Simulation summary

When SnBaAg2Te4 [I222, no. 23] is calculated with r2SCAN, the total magnetic moment per formula unit is 0.00 μB.